{"compound": "CsPH", "space_group": "C2/m, No. 12", "method": "SCAN", "electron band mass [m_0]": 0.75}
{"compound": "Na2LiGaBr4", "space_group": "Imma, No. 74", "method": "r2SCAN+rVV10", "electron band mass [m_0]": 0.64}
{"compound": "Cs6OTe2", "space_group": "Fm-3m, No. 225", "method": "r2SCAN+rVV10", "electron band mass [m_0]": 0.41}
{"compound": "Li3LuP2", "space_group": "P-3m1, No. 164", "method": "DFT-r2SCAN", "electron band mass [m_0]": 0.35}
{"compound": "C2H8N2S2Zn2", "space_group": "Pbca, No. 61", "method": "r2SCAN+rVV10", "electron band mass [m_0]": 0.44}
{"compound": "ZnGaAlS4", "space_group": "I-4, No. 82", "method": "DFT-r2SCAN", "electron band mass [m_0]": 0.30}
{"compound": "PbPdTeO6", "space_group": "P-31c, No. 163", "method": "DFT-r2SCAN", "electron band mass [m_0]": 2.20}
{"compound": "Na2LiAg3C6", "space_group": "R32, No. 155", "method": "DFT-PBEsol", "electron band mass [m_0]": 0.40}